DFT results

Sc₃YSe₆ (#11), Sc_{Y}, growth conditions most conducive to defect formation / r2SCAN with HSE06 band edges / formation energy in the 0 charge state with the Fermi level at the valence band maximum: 0.56 eV
silver aluminum disulfide (AgAlS₂) (#38) / r²SCAN / heat of formation: -0.75 eV/atom
Y6In2C (Fm-3m), (111) surface, 16.8 Å film / r²SCAN / mean distance to the closest neighbouring atom: 2.634 Å / vertical distance between the film's topmost and bottommost nuclei: 14.31 Å / closest atom–atom distance: 2.376 Å
AgMgCl₃ (#11) / r²SCAN / calculated lowest direct bandgap: 3.420 eV
VMn₂O₉ (#4) / r2SCAN+U+rVV10 and HSE06 (remark: signs depend on the cell's orientation) / piezoelectric constant d34: 15.3 pC/N / piezoelectric constant d36: 3.0 pC/N
BeHg₃S₄ (#121) / r²SCAN / calculated smallest direct gap including spin–orbit coupling (SOC): 0.78 eV
Gd2S3-type yttrium(III) oxide (#62), S_{O}, 4c lattice site at (0.03, 0.25, 0.39) in reduced coordinates / DD-RSH-CAM (remark: further charges may be stable) / (+4/+2) transition level above the valence band: 2.00 eV / (+4/+2) transition level below the conduction band: 3.38 eV / (+2/0) transition level above the valence band: 2.14 eV / (+2/0) transition level below the conduction band: 3.24 eV
LaNiBi (F-43m), (210) surface, no spin / r²SCAN / γ_surf: 0.96 J/m^2
C₂H₆Zn (#14), at 2 gigapascals / rVV10 / calculated lowest direct bandgap: 4.274 eV
Be₁₃Sc (#226) / r²SCAN / Bader partial charge averaged over Sc sites: 1.58 e / Bader partial charge averaged over Be sites: -0.12 e
Sr2ScCrO6 (C2/m) / r2SCAN+U / effective DOS Nv (T = 300 K): 1.3e+20 per cm³ / ΔE to next VB (same spin): 0.48 eV / energy offset to the valence-band maximum of the other spin channel: 0.28 eV
ScY₂MgAs (#123) / LDA / lowest ω_opt(Γ) (< 0 if imaginary): 67.59 cm^-1
Ta2NbMo5 (I4/mmm) / r²SCAN / unscreened plasma frequency: 7.38 eV / rms Fermi velocity ⟨v_F²⟩^(1/2): 8.29 ×10⁵ m/s / bulk resistivity × electron mean free path: 7.88 ×10⁻¹⁶ Ω m² / lowest free-carrier plasma energy: 6.88 eV / ωp,max: 7.61 eV / ρλ along the most favorable axis: 7.43 ×10⁻¹⁶ Ω m²
CrSbTe3 (Pnma) / r2SCAN+rVV10 / electron occupation of the 3d subshell per chromium atom: 4.8 / band center ε_3d − E_VBM of occupied Cr states: -2.09 eV / electron occupation of the 5s subshell per antimony atom: 1.9 / band center ε_5s − E_VBM of occupied Sb states: -9.14 eV / electron occupation of the 5p subshell per antimony atom: 2.8 / electron occupation of the 5s subshell per tellurium atom: 1.8
CdGePAs (#5) / GGA-PBEsol / average volume per atom: 23.5 Å^3/atom
C₂H₆NaO₃PSe (#14) / r2SCAN+rVV10 / electron eff. mass (7° off the (100) normal): 1.9 m0 / effective electron mass in the b direction: 2.3 m0 / electron effective mass at 7° from the c axis: 3.1 m0